{"formula": "K3CaIr2O9", "sg": "P63/mmc", "xc": "DFT (r2SCAN)", "magnetic moment per atom [μB/atom]": 0.00}
{"formula": "Ga2 Mn2 Sm1", "sg": "I4/mmm", "xc": "hybrid DFT (HSE06)", "remark": "not the ground state", "magnetic moment per atom [μB/atom]": 2.51}
{"formula": "Dy3 Mg1 S7 Th1", "sg": "Cm", "xc": "DFT (PBEsol)", "remark": "4f moments left out", "magnetic moment per atom [μB/atom]": 0.00}
{"formula": "Ca2YSe3", "sg": "P-3m1", "xc": "DFT (r2SCAN)", "magnetic moment per atom [μB/atom]": 0.00}
{"formula": "Cl6 K1 Re1 Tl1", "sg": "P-31c", "xc": "r2SCAN+rVV10", "magnetic moment per atom [μB/atom]": 0.00}
{"formula": "Na2RuBr6", "sg": "R-3", "case": "on the lattice of Ag2RuBr6", "xc": "rev-vdW-DF2", "magnetic moment per atom [μB/atom]": 0.22}
{"formula": "La2YIr", "sg": "Pnma", "xc": "DFT (PBEsol)", "magnetic moment per atom [μB/atom]": 0.00}
{"formula": "F6 Pu1 Rb1 V1", "sg": "Imma", "xc": "r2SCAN+U", "magnetic moment per atom [μB/atom]": 0.00}
{"formula": "Bi2 Mn1 O6 Zn1", "sg": "P4mm", "xc": "r2SCAN+U", "magnetic moment per atom [μB/atom]": 0.00}
{"formula": "Mn1 Po1", "sg": "F-43m", "xc": "HSE06+D3", "magnetic moment per atom [μB/atom]": 0.00}
{"formula": "Co1 In2 Sc3", "sg": "P4/mmm", "xc": "DFT (r2SCAN)", "magnetic moment per atom [μB/atom]": 0.08}
{"formula": "Ba5 Co4 Mn1 O14", "sg": "P2_1", "xc": "r2SCAN+U", "magnetic moment per atom [μB/atom]": 0.29}
{"formula": "As1 K1 Li2", "sg": "Pmmn", "xc": "r2SCAN+rVV10", "magnetic moment per atom [μB/atom]": 0.00}
{"formula": "Ac4 Be3 O9", "sg": "Amm2", "xc": "HSEsol", "magnetic moment per atom [μB/atom]": 0.00}
{"formula": "Hf1 O3 Ra1", "sg": "Pm-3m", "xc": "DFT (r2SCAN)", "magnetic moment per atom [μB/atom]": 0.00}
{"formula": "Mn2 Pd9 Zr1", "sg": "P4/mmm", "xc": "DFT (r2SCAN)", "magnetic moment per atom [μB/atom]": 0.77}